DFT results

Task: estimate the rMS-RPBEl result for indium substituting for palladium in B2 ScPd (substitution level 1/16) (remark: doubtful: it includes the strain energy of another functional's geometry).
Answer: ΔE_sub 1.09 eV

Task: estimate the HSE06 result for nickel substituting for aluminum in cubic Nb3Al2C (P4_132) (substitution level 1/8) (remark: doubtful: it includes the strain energy of another functional's geometry).
Answer: ΔE_sub 0.06 eV

Q: What does HSE06 give for zinc substituting for aluminum in monoclinic In3GaAl2Sb6 (P2) (substitution level 1/4) (remark: doubtful: it includes the strain energy of another functional's geometry)?
A: The ΔE_sub is 0.74 eV.

Task: estimate the r2SCAN+rVV10 result for niobium substituting for zirconium (4-fold site) in tetragonal Zr5Ni4Al (P4/m) (substitution level 1/15) (remark: doubtful: it includes the strain energy of another functional's geometry).
Answer: ΔE_sub 0.65 eV

Q: What does HSE06+D3(BJ) give for iodine substituting for selenium in 2Ha-TaSe2 (substitution level 1/16) (remark: doubtful: the cells may differ in a second way, such as a distortion that only some of them made, so their differences needn't come from the stated change)?
A: The ΔE_sub is -0.37 eV.

Task: estimate the PBEsol result for magnesium substituting for sodium in rhombohedral NaBiF6 (R-3) (substitution level 1/4).
Answer: ΔE_sub -2.46 eV

Task: estimate the PET-OMat-S (machine-learned potential) result for carbon substituting for phosphorus in tetragonal Ta4CoP (P4/mcc) (substitution level 1/4).
Answer: ΔE_sub 2.22 eV

Q: What does PET-MAD-S 1.6 (machine-learned potential) give for scandium substituting for titanium in alpha2-Ti3Al (substitution level 1/18)?
A: The ΔE_sub is 0.38 eV.